{"compound": "Pd2CaAsP", "space_group": "I4mm", "method": "r2SCAN", "real part of the relative permittivity at 633 nm": 1.4, "Im(ε) at 633 nm": 16}
{"compound": "AlZnPdBa", "space_group": "R3m", "method": "r2SCAN", "real part of the relative permittivity at 633 nm": -6.9, "Im(ε) at 633 nm": 10}
{"compound": "AlCu4Zr5", "space_group": "P4/mmm", "method": "r2SCAN", "real part of the relative permittivity at 633 nm": -2.1, "Im(ε) at 633 nm": 18}
{"compound": "Ho3Pt4", "space_group": "R-3", "method": "r2SCAN", "real part of the relative permittivity at 633 nm": -0.68, "Im(ε) at 633 nm": 21}
{"compound": "Zn12Mg5Ba2", "space_group": "R-3m", "method": "r2SCAN", "real part of the relative permittivity at 633 nm": -18, "Im(ε) at 633 nm": 21}
{"compound": "Os3Pu5", "space_group": "I4/mcm", "method": "r2SCAN", "real part of the relative permittivity at 633 nm": 0.49, "Im(ε) at 633 nm": 29}
{"compound": "GaZnZr", "space_group": "P-6m2", "method": "r2SCAN", "real part of the relative permittivity at 633 nm": 5.1, "Im(ε) at 633 nm": 20}
{"compound": "ScZrPdZn", "space_group": "P4mm", "method": "r2SCAN", "real part of the relative permittivity at 633 nm": -5.0, "Im(ε) at 633 nm": 17}
{"compound": "Pr5Bi3", "space_group": "P63/mcm", "method": "r2SCAN+rVV10", "real part of the relative permittivity at 633 nm": 4.7, "Im(ε) at 633 nm": 12}
{"compound": "Sc4YS6", "space_group": "Cmcm", "method": "r2SCAN", "real part of the relative permittivity at 633 nm": -1.1, "Im(ε) at 633 nm": 2.7}
{"compound": "Ga3Cu4PdY2", "space_group": "P-4m2", "method": "r2SCAN", "real part of the relative permittivity at 633 nm": -11, "Im(ε) at 633 nm": 8.3}
{"compound": "Sc2Mg2Hf", "space_group": "I4/mmm", "method": "r2SCAN", "real part of the relative permittivity at 633 nm": -7.5, "Im(ε) at 633 nm": 21}
{"compound": "ordered Hf0.5Zr0.5Ru", "space_group": "Fm-3m", "method": "r2SCAN", "real part of the relative permittivity at 633 nm": 6.1, "Im(ε) at 633 nm": 24}
{"compound": "La6SbAs3Se2", "space_group": "C2/m", "method": "r2SCAN+rVV10", "real part of the relative permittivity at 633 nm": 9.0, "Im(ε) at 633 nm": 4.8}
{"compound": "Mn4Nb3Ti", "space_group": "P4/mmm", "method": "r2SCAN", "real part of the relative permittivity at 633 nm": 21, "Im(ε) at 633 nm": 44}
{"compound": "LaRuZn2", "space_group": "P21/m", "method": "r2SCAN", "real part of the relative permittivity at 633 nm": 0.92, "Im(ε) at 633 nm": 18}
{"compound": "ZnCaSr2N", "space_group": "P4/mmm", "method": "r2SCAN+rVV10", "real part of the relative permittivity at 633 nm": 3.6, "Im(ε) at 633 nm": 3.5}
{"compound": "Zn3Ni8La3", "space_group": "Immm", "method": "r2SCAN", "real part of the relative permittivity at 633 nm": -1.0, "Im(ε) at 633 nm": 23}
{"compound": "InNi5Se", "space_group": "P4/mmm", "method": "r2SCAN", "real part of the relative permittivity at 633 nm": -10, "Im(ε) at 633 nm": 18}
{"compound": "TiPdAuIn", "space_group": "F-43m", "method": "r2SCAN", "real part of the relative permittivity at 633 nm": 7.8, "Im(ε) at 633 nm": 12}
{"compound": "RhLa4Se2S", "space_group": "P2/m", "method": "r2SCAN+rVV10", "real part of the relative permittivity at 633 nm": 3.4, "Im(ε) at 633 nm": 6.7}
{"compound": "SnInMgY", "space_group": "Pmmm", "method": "r2SCAN", "real part of the relative permittivity at 633 nm": -11, "Im(ε) at 633 nm": 22}
{"compound": "InAu2Dy2", "space_group": "P4/mbm", "method": "r2SCAN", "real part of the relative permittivity at 633 nm": -8.4, "Im(ε) at 633 nm": 13}
{"compound": "SnSr", "space_group": "Pnma", "method": "r2SCAN", "real part of the relative permittivity at 633 nm": 17, "Im(ε) at 633 nm": 20}
{"compound": "ZnCuCa", "space_group": "Imm2", "method": "r2SCAN", "real part of the relative permittivity at 633 nm": -13, "Im(ε) at 633 nm": 17}
{"compound": "NaCl-type HfC", "method": "r2SCAN", "real part of the relative permittivity at 633 nm": 3.1, "Im(ε) at 633 nm": 15}
{"compound": "YRhInAl4", "space_group": "P4/mmm", "method": "r2SCAN", "real part of the relative permittivity at 633 nm": 5.0, "Im(ε) at 633 nm": 18}
{"compound": "ZnPdMgY", "space_group": "F-43m", "method": "r2SCAN", "real part of the relative permittivity at 633 nm": -7.5, "Im(ε) at 633 nm": 5.3}
{"compound": "TaAl2", "space_group": "Pnma", "method": "r2SCAN", "real part of the relative permittivity at 633 nm": 5.2, "Im(ε) at 633 nm": 25}
{"compound": "Al3Ni2Lu", "space_group": "P6/mmm", "method": "r2SCAN", "real part of the relative permittivity at 633 nm": -0.82, "Im(ε) at 633 nm": 11}
{"compound": "Zn2CuTi", "space_group": "P4/mmm", "method": "r2SCAN", "real part of the relative permittivity at 633 nm": -0.80, "Im(ε) at 633 nm": 15}
{"compound": "alpha-UB2C", "method": "r2SCAN", "real part of the relative permittivity at 633 nm": 4.5, "Im(ε) at 633 nm": 18}